{"formula": "SnGe4Si7", "sg": "P3m1", "xc": "PBEsol", "formation enthalpy [eV per atom]": 0.06}
{"formula": "ScPd5Ge2", "sg": "Immm", "xc": "PET-OMat-S (machine-learned potential)", "formation enthalpy [eV per atom]": -0.56}
{"formula": "LaYSe₃", "sg": "Fdd2, No. 43", "xc": "SOGGA11", "formation enthalpy [eV per atom]": -2.01}
{"formula": "Zn₂Cd₃S₃Te₂", "sg": "R3m, No. 160", "xc": "r2SCAN", "formation enthalpy [eV per atom]": -0.68}
{"formula": "zinc silicon nitride", "sg": "R3m, No. 160", "xc": "r2SCAN+D3(BJ)", "formation enthalpy [eV per atom]": -0.72}
{"formula": "Cd₂ZnSe₃", "sg": "Imm2, No. 44", "xc": "r2SCAN", "formation enthalpy [eV per atom]": -0.79}
{"formula": "Ba₃SnTe₅", "sg": "I4/mcm, No. 140", "xc": "r2SCAN+rVV10", "formation enthalpy [eV per atom]": -1.41}
{"formula": "Sc₂Ir₂B", "sg": "Pmc2₁, No. 26", "xc": "r2SCAN", "formation enthalpy [eV per atom]": -0.94}
{"formula": "LaYZn₂Ga₂", "sg": "P3̄m1, No. 164", "xc": "optB88-vdW", "remark": "doubtful: it includes the strain energy of another functional's geometry", "formation enthalpy [eV per atom]": -0.56}
{"formula": "C₂₆H₃₄Br₂N₂", "sg": "P1̄, No. 2", "xc": "r2SCAN+rVV10", "formation enthalpy [eV per atom]": -0.08}
{"formula": "CuTaO₃", "sg": "R3̄, No. 148", "xc": "r2SCAN", "formation enthalpy [eV per atom]": -2.20}
{"formula": "LaMgPd", "sg": "Pmma", "xc": "r2SCAN", "formation enthalpy [eV per atom]": -0.64}
{"formula": "Sr₆N₃HI₂", "sg": "P3̄m1, No. 164", "xc": "r2SCAN+rVV10", "formation enthalpy [eV per atom]": -1.16}
{"formula": "GdH₂Br", "sg": "R3̄m, No. 166", "xc": "r2SCAN+rVV10", "formation enthalpy [eV per atom]": -1.24}
{"formula": "CaBi2S4", "sg": "I422", "xc": "r2SCAN", "formation enthalpy [eV per atom]": -0.67}
{"formula": "Sc2TiO5", "sg": "Cmc21", "xc": "r2SCAN", "formation enthalpy [eV per atom]": -3.66}
{"formula": "YMgNiCu", "sg": "F4̄3m, No. 216", "xc": "r2SCAN", "formation enthalpy [eV per atom]": -0.17}
{"formula": "copper cadmium tin selenide", "sg": "C2, No. 5", "xc": "rev-vdW-DF2", "formation enthalpy [eV per atom]": -0.22}
{"formula": "PtInS₄", "sg": "P2/m, No. 10", "xc": "r2SCAN+rVV10", "formation enthalpy [eV per atom]": -0.40}
{"formula": "CsPaPuO₆", "sg": "Imma, No. 74", "xc": "r2SCAN", "formation enthalpy [eV per atom]": -3.03}
{"formula": "MgCoPtSi2", "sg": "Amm2", "case": "2 + 2 superlattice", "xc": "PET-OMat-S (machine-learned potential)", "formation enthalpy [eV per atom]": -0.48}
{"formula": "Hf₃Pd₂Zn₃", "sg": "P6̄2m, No. 189", "xc": "r2SCAN", "formation enthalpy [eV per atom]": -0.39}
{"formula": "Mo₃Se₃S₂Te", "sg": "Cm, No. 8", "xc": "rev-vdW-DF2", "formation enthalpy [eV per atom]": -0.72}
{"formula": "D022 tantalum trialuminide", "sg": "I4/mmm, No. 139", "xc": "r2SCAN", "formation enthalpy [eV per atom]": -0.37, "experiment": "formation enthalpy = -95.3 kJ/mol (298 K, Knudsen effusion mass spectrometry)"}